r2SCAN with HSE06 band edges run on Mg5SeS4 in I4/mmm, interstitial S, in the growth that favours it most finished: formation energy with Fermi level at valence band top (charge +2) = 1.58 eV, formation energy with Fermi level at valence band top (charge +1) = 1.81 eV, formation energy with Fermi level at valence band top (charge 0) = 2.62 eV, formation energy with Fermi level at valence band top (charge -1) = 6.38 eV, formation energy with Fermi level at valence band top (charge -2) = 9.77 eV
r2SCAN+rVV10 with HSE06 band edges run on MgSnAsP in I212121, No. 24, P vacancy defect, at the chemical potential limit most favorable to the defect finished: formation energy with Fermi level at valence band top (charge +1) = 1.23 eV, formation energy with Fermi level at valence band top (charge 0) = 1.89 eV, formation energy with Fermi level at valence band top (charge -1) = 2.77 eV, formation energy with Fermi level at valence band top (charge -2) = 4.98 eV
r2SCAN with HSE06 band edges run on Ag2Mo2O7 in P-1, Mo vacancy, site 2i at 0.33 0.32 0.75, in equilibrium with the phases into which the crystal would decompose (remark: further charges may be stable) finished: formation energy with Fermi level at valence band top (charge -6) = 16.61 eV
r2SCAN with HSE06 band edges run on Sn2O(CN2) in Pccn, O on N's site, in equilibrium with the phases into which the crystal would decompose finished: formation energy with Fermi level at valence band top (charge +1) = 0.31 eV, formation energy with Fermi level at valence band top (charge -1) = 3.12 eV
r2SCAN with HSE06 band edges run on Sr2Bi2O7 in Imma, No. 74, native O interstitial, assuming phase equilibrium with the bulk decomposition products finished: formation energy with Fermi level at valence band top (charge +2) = 0.28 eV, formation energy with Fermi level at valence band top (charge +1) = 0.57 eV, formation energy with Fermi level at valence band top (charge 0) = 1.60 eV
r2SCAN with HSE06 band edges run on MgZn7Se8 in F-43m, No. 216, Mg-site Zr, at the chemical potential limit most favorable to the defect (remark: further charges may be stable) finished: formation energy with Fermi level at valence band top (charge +2) = -1.33 eV, formation energy with Fermi level at valence band top (charge +1) = 0.16 eV, formation energy with Fermi level at valence band top (charge 0) = 2.47 eV
r2SCAN+rVV10 with HSE06 band edges run on HgCd3Te4 in P-4m2, No. 115, Hg antisite on the Cd site, Wyckoff position 2f (0.5, 0.5, 0.25), growth conditions most favorable for the defect finished: formation energy with Fermi level at valence band top (charge +2) = 1.01 eV, formation energy with Fermi level at valence band top (charge 0) = 0.02 eV
r2SCAN+rVV10 with HSE06 band edges run on C14H8Cu2N6O in C2/c, C vacancy, site 8f at 0.05 0.29 0.44, in equilibrium with the phases into which the crystal would decompose (remark: further charges may be stable) finished: formation energy with Fermi level at valence band top (charge 0) = 2.44 eV, formation energy with Fermi level at valence band top (charge -1) = 2.96 eV, formation energy with Fermi level at valence band top (charge -2) = 5.73 eV